NaCl-type BaPo by self-consistent phonons (a learned potential corrected by r2SCAN+rVV10, on DFT's structure as the potential relaxed it when warm) => onset temperature of phonon stability (SCPH, ML potential corrected to r²SCAN) 0.0 K, lowest cell-doubling ω_static (SCPH, 300 K, r2SCAN-corrected MLP) 34 cm⁻¹, static-limit frequency of the softest q = 0 optical phonon at 300 K from SCPH with a machine-learned force field corrected to r²SCAN 83 cm⁻¹, static ω of the lowest optical phonon at Γ (if polar, T = 300 K, SCPH, r²SCAN-corrected ML potential) 83 cm⁻¹, SCPH lowest static phonon frequency of the superlattice at 300 K with an interatomic potential corrected to the r2SCAN level 22 cm⁻¹, vibrational entropy at 300 K from SCPH with an r2SCAN-corrected machine-learning potential 107.4 J/(mol K)
half-Heusler SnAuEr (space group F4̄3m, #216) by self-consistent phonons (a learned potential corrected by r2SCAN, on DFT's structure as the potential relaxed it when warm) => onset temperature of phonon stability (SCPH, ML potential corrected to r²SCAN) 0.0 K, lowest cell-doubling ω_static (SCPH, 600 K, r2SCAN-corrected MLP) 56 cm⁻¹, static-limit frequency of the softest q = 0 optical phonon at 600 K from SCPH with a machine-learned force field corrected to r²SCAN 125 cm⁻¹, static ω of the lowest optical phonon at Γ (if polar, T = 600 K, SCPH, r²SCAN-corrected ML potential) 125 cm⁻¹, SCPH lowest static phonon frequency of the superlattice at 600 K with an interatomic potential corrected to the r2SCAN level 38 cm⁻¹, vibrational entropy at 600 K from SCPH with an r2SCAN-corrected machine-learning potential 179.1 J/(mol K)
Ca2Sn (space group Pnma) by self-consistent phonons (a learned potential corrected by r2SCAN, on DFT's structure as the potential relaxed it when warm) => onset temperature of phonon stability (SCPH, ML potential corrected to r²SCAN) 0.0 K, lowest cell-doubling ω_static (SCPH, 600 K, r2SCAN-corrected MLP) 37 cm⁻¹, static-limit frequency of the softest q = 0 optical phonon at 600 K from SCPH with a machine-learned force field corrected to r²SCAN 58 cm⁻¹, SCPH lowest static phonon frequency of the superlattice at 600 K with an interatomic potential corrected to the r2SCAN level 31 cm⁻¹, vibrational entropy at 600 K from SCPH with an r2SCAN-corrected machine-learning potential 168.9 J/(mol K), vibrational free energy at 600 K from SCPH with an r2SCAN-corrected potential -194.1 meV/atom
Ca3GeO (space group Pnma) by self-consistent phonons (a learned potential corrected by r2SCAN, on DFT's structure as the potential relaxed it when warm) => onset temperature of phonon stability (SCPH, ML potential corrected to r²SCAN) 0.0 K, lowest cell-doubling ω_static (SCPH, 300 K, r2SCAN-corrected MLP) 21 cm⁻¹, static-limit frequency of the softest q = 0 optical phonon at 300 K from SCPH with a machine-learned force field corrected to r²SCAN 13 cm⁻¹, SCPH lowest static phonon frequency of the superlattice at 300 K with an interatomic potential corrected to the r2SCAN level 13 cm⁻¹, vibrational entropy at 300 K from SCPH with an r2SCAN-corrected machine-learning potential 150.0 J/(mol K), vibrational free energy at 300 K from SCPH with an r2SCAN-corrected potential -8.6 meV/atom
PdK₂CsF₅ (space group P4/mbm, #127) by self-consistent phonons (a learned potential corrected by r2SCAN, on DFT's structure as the potential relaxed it when warm) => onset temperature of phonon stability (SCPH, ML potential corrected to r²SCAN) 0.0 K, lowest cell-doubling ω_static (SCPH, 300 K, r2SCAN-corrected MLP) 36 cm⁻¹, static-limit frequency of the softest q = 0 optical phonon at 300 K from SCPH with a machine-learned force field corrected to r²SCAN 50 cm⁻¹, static ω of the lowest optical phonon at Γ (if polar, T = 300 K, SCPH, r²SCAN-corrected ML potential) 50 cm⁻¹, SCPH lowest static phonon frequency of the superlattice at 300 K with an interatomic potential corrected to the r2SCAN level 35 cm⁻¹, vibrational entropy at 300 K from SCPH with an r2SCAN-corrected machine-learning potential 305.1 J/(mol K)
SnRbSb (space group P6₃mc, #186) by self-consistent phonons (a learned potential corrected by r2SCAN+rVV10, on DFT's structure as the potential relaxed it when warm) => onset temperature of phonon stability (SCPH, ML potential corrected to r²SCAN) 0.0 K, lowest cell-doubling ω_static (SCPH, 300 K, r2SCAN-corrected MLP) 20 cm⁻¹, static-limit frequency of the softest q = 0 optical phonon at 300 K from SCPH with a machine-learned force field corrected to r²SCAN 32 cm⁻¹, SCPH lowest static phonon frequency of the superlattice at 300 K with an interatomic potential corrected to the r2SCAN level 20 cm⁻¹, vibrational entropy at 300 K from SCPH with an r2SCAN-corrected machine-learning potential 146.1 J/(mol K), vibrational free energy at 300 K from SCPH with an r2SCAN-corrected potential -72.2 meV/atom
Cu₃Y₃Sb₄ (space group I4̄3d, #220) by self-consistent phonons (a learned potential corrected by r2SCAN, on DFT's structure as the potential relaxed it when warm) => onset temperature of phonon stability (SCPH, ML potential corrected to r²SCAN) 0.0 K, lowest cell-doubling ω_static (SCPH, 600 K, r2SCAN-corrected MLP) 53 cm⁻¹, static-limit frequency of the softest q = 0 optical phonon at 600 K from SCPH with a machine-learned force field corrected to r²SCAN 72 cm⁻¹, SCPH lowest static phonon frequency of the superlattice at 600 K with an interatomic potential corrected to the r2SCAN level 41 cm⁻¹, vibrational entropy at 600 K from SCPH with an r2SCAN-corrected machine-learning potential 552 J/(mol K), vibrational free energy at 600 K from SCPH with an r2SCAN-corrected potential -186.4 meV/atom
SnCuDy₃Se₇ (space group P6₃, #173) by self-consistent phonons (a learned potential corrected by r2SCAN, on DFT's structure as the potential relaxed it when warm) => onset temperature of phonon stability (SCPH, ML potential corrected to r²SCAN) 0.0 K, lowest cell-doubling ω_static (SCPH, 300 K, r2SCAN-corrected MLP) 23 cm⁻¹, static-limit frequency of the softest q = 0 optical phonon at 300 K from SCPH with a machine-learned force field corrected to r²SCAN 13 cm⁻¹, static ω of the lowest optical phonon at Γ (if polar, T = 300 K, SCPH, r²SCAN-corrected ML potential) 13 cm⁻¹, SCPH lowest static phonon frequency of the superlattice at 300 K with an interatomic potential corrected to the r2SCAN level 13 cm⁻¹, vibrational entropy at 300 K from SCPH with an r2SCAN-corrected machine-learning potential 487 J/(mol K)
half-Heusler NiHoSb by self-consistent phonons (a learned potential corrected by r2SCAN, on DFT's structure as the potential relaxed it when warm) => onset temperature of phonon stability (SCPH, ML potential corrected to r²SCAN) 0.0 K, lowest cell-doubling ω_static (SCPH, 600 K, r2SCAN-corrected MLP) 81 cm⁻¹, static-limit frequency of the softest q = 0 optical phonon at 600 K from SCPH with a machine-learned force field corrected to r²SCAN 155 cm⁻¹, static ω of the lowest optical phonon at Γ (if polar, T = 600 K, SCPH, r²SCAN-corrected ML potential) 155 cm⁻¹, SCPH lowest static phonon frequency of the superlattice at 600 K with an interatomic potential corrected to the r2SCAN level 56 cm⁻¹, vibrational entropy at 600 K from SCPH with an r2SCAN-corrected machine-learning potential 160.8 J/(mol K)